Computed values

We ran r²SCAN+U, scaled to measurement on CdBe2Se3 (space group Fdd2) and found that its Mn²⁺ emission energy (r2SCAN+U) is 2.15 eV.

When cubic Ca₃Mg₃Te₂O₁₂ (space group #230) (ion: Mn2+, site: Ca) is calculated with r²SCAN+U, scaled to measurement, the Mn²⁺ emission energy (r2SCAN+U) is 1.94 eV.